r2SCAN+rVV10 predicts that Sc₂Tl₂TeS₆ (C2/m) has a hole mass 4° off the c-axis of 0.40 m₀, a b-axis hole effective mass of 1.7 m₀ and a hole mass 4° off the bc-plane normal of 1.8 m₀. r2SCAN+rVV10 predicts that RbH₂SeI (Pmma) has a hole mass parallel to the c-axis of 0.89 m₀, a b-axis hole effective mass of 1.1 m₀ and a hole effective mass along a of 2.7 m₀. r²SCAN gives Rb2KWO3F3 (Fmm2) a hole effective mass along a of 4.0 m₀ and a hole mass parallel to the c-axis of 4.3 m₀. r2SCAN+rVV10 gives ThLa₂Se₅ (Pnma) a hole mass parallel to the c-axis of 0.60 m₀, a hole effective mass along a of 0.71 m₀ and a b-axis hole effective mass of 0.85 m₀. r²SCAN gives Ag2HfF6 (P42/mnm) a m* of holes parallel to the (001) plane of 18 m₀ and a hole mass parallel to the c-axis of 6.9 m₀. r2SCAN+rVV10 gives AuGdTe₂ (P-42₁m) a m* of holes parallel to the (001) plane of 0.40 m₀ and a hole mass parallel to the c-axis of 0.50 m₀. r2SCAN+U predicts that FeKF₃ (Cmmm) has a hole mass parallel to the c-axis of 42 m₀. r2SCAN+rVV10 predicts that SnPbLi₂Cl₆ (R3) has a m* of holes parallel to the (001) plane of 4.6 m₀ and a hole mass parallel to the c-axis of 4.0 m₀. r2SCAN+U+rVV10 gives MnCaNaCl₅ (C2/c) a hole effective mass along a direction 5° from [101] of 2.3 m₀ and a hole effective mass along a direction 11° from [10−1] of 18 m₀. r2SCAN+rVV10 gives C₅H₃ClCuN₂O₂ (Pc) a hole mass 20° off the c-axis of 12 m₀. r2SCAN+rVV10 predicts that SnZrTe₄ (Cmc2₁) has a hole mass parallel to the c-axis of 0.23 m₀, a b-axis hole effective mass of 0.72 m₀ and a hole effective mass along a of 0.93 m₀. r2SCAN+U predicts that ZnMnC₂O₆ (R-3) has a m* of holes parallel to the (001) plane of 4.6 m₀ and a hole mass parallel to the c-axis of 21 m₀.